First-principles data

According to SevenNet-0 (machine-learned potential), manganese aluminum boride MAB phase in Cmmm has a unit cell volume of 91.03 Å³ and a number of formula units Z of 2. According to DFT-PBEsol, Sc3TiN4 in Pm-3m has a unit cell volume (Z = 1) of 84.69 Å³. At the DFT-PBE level, ErFe9Ge2 in I41/amd shows a unit-cell volume of 639.8 Å³ and a number of atoms in the cell of 48. According to PET-OMat-S (machine-learned potential), In4PAs3 in I212121 has a unit cell volume of 922.3 Å³ and a number of atoms in the cell of 32. At the CHGNet 0.3.0+D3(BJ) (machine-learned potential) level, InGaS2 in P-3m1 shows a unit cell volume of 372.6 Å³, a number of formula units Z of 4 and a volume per atom of 23.29 Å³. At the r2SCAN+rVV10 level, TiNbS4 in P2/m shows a unit cell volume (Z = 1) of 119.3 Å³. At the DFT-PBE level, matlockite-type PbFBr (remark: doubtful: it relaxed to a cell whose proportions differ from the given one's by over 8%) shows a volume of the conventional unit cell of 146.9 Å³ and a number of atoms in the cell of 6. According to SevenNet-0 (machine-learned potential), hexagonal K1 S3 Se1 Te1 Y3 in P-6 has a conventional cell volume (Z = 1) of 377.3 Å³ and a volume per atom of 41.92 Å³. According to DFT-PBEsol, monoclinic Si6 Ta1 Ti1 V1 in P2 has a cell volume V (Z = 1) of 122.0 Å³. According to DFT-r2SCAN, V2MoO8 in C2 has a cell volume V of 347.6 Å³ and a number of formula units Z of 2. At the DFT-r2SCAN level, orthorhombic Hf1 O4 Sn1 in Amm2 shows a unit cell volume of 1037 Å³, a number of formula units Z of 14 and a volume per atom of 12.34 Å³. At the DFT-PBEsol level, monoclinic Cu2 Mg1 S3 Se1 Sn1 in Cc shows a volume of the unit cell of 635.5 Å³, a number of formula units Z of 4 and a volume per atom of 19.86 Å³. According to MACE-MPA-0 (machine-learned potential), orthorhombic Cu3 Ni1 in Pmmm has a unit-cell volume (4 atoms) of 46.80 Å³. At the DFT-r2SCAN level, monoclinic Ge5 La5 Rh2 in C2/m shows a unit-cell volume of 597.6 Å³ and a number of formula units Z of 2. According to DFT-HSE06, Zr3VP4 in P3m1 has a volume of the conventional unit cell of 136.7 Å³ and a number of atoms in the cell of 8. According to DFT-PBE, orthorhombic Al6 Ta1 Ti1 in Cmmm has a unit cell volume (16 atoms) of 254.7 Å³.